First-principles data

LiIO3 [P63] / r2SCAN meta-GGA / theoretical electronic band gap: 4.3 eV [experiment: band gap = 4.37 eV (298 K)]
InSe2Zr [P-3m1] / r2SCAN meta-GGA / mean interband contribution to Im ε between 800 and 2500 nm: 11.2 / average C_abs/V of a small sphere in water (λ = 700–1350 nm): 11.7 μm² per μm³ / average C_abs/V of a small sphere in water (λ = 400–700 nm): 15.2 μm² per μm³
NaP2Rh2 [I4/mmm] / r2SCAN, from the optical spectrum / conduction-electron plasma energy: 3.78 eV
Cu3FeMnS4 [I-42m] / r2SCAN meta-GGA / average volume per atom: 17 Å3/atom
B3 beryllium telluride, (001)-plane biaxial strain: +2.25%, cell clamped out of plane / DFT (PBEsol) / softest optical mode frequency at q = 0 (negative if unstable): 442.7 1/cm / ε∞ (isotropic average): 7.465 / isotropically averaged refractive index n(λ → ∞): 2.732 / refractive index difference ne − no: -0.027 [experiment: unstrained BeTe (F-43m): refractive index = 2.65 (at 589 nm); unstrained BeTe (zinc blende, F-43m): electronic permittivity = 7 (298 K, infrared reflection)]
GaPa [Cmcm] / r2SCAN meta-GGA / heat of formation: -0.2 eV/atom
Zr5Pt3 [P63/mcm] / r2SCAN meta-GGA / heat of formation: -0.9 eV/atom
rhombohedral potassium metaniobate, under 2 GPa / GW (G0W0@PBE) / theoretical electronic band gap: 3.3 eV
kesterite-type CZSiS, temperature: 300, bands: hse06, carriers: holes, doping: 19 / AMSET (r2SCAN's bands fitted to HSE06's, with spin-orbit coupling) / μh (AMSET, 300 K, second-best axis): 23 cm²/Vs / fraction of hole scattering due to polar phonons in the pure crystal at 300 K: 90 % / Fröhlich scattering rate for holes in the pristine material at 300 K: 48.4 per ps / σ (p = 10¹⁹ cm⁻³, 300 K, AMSET): 22 S/cm / p-type Seebeck coefficient S (10¹⁹ cm⁻³, 300 K, AMSET): 470 μV/K
BK3N2 [I4/mmm] / r2SCAN+rVV10 / net magnetic moment μ: 0.0 μB per atom
Ba2O5Tl2 [Pnma] / r2SCAN meta-GGA / theoretical electronic band gap: 0.8 eV
SiSn [P63mc], +2.25% biaxial strain in the (0001) plane / r2SCAN meta-GGA / strain energy: 12.76 meV per atom / average in-plane stress (σxx + σyy)/2 (tensile > 0): 3.217 GPa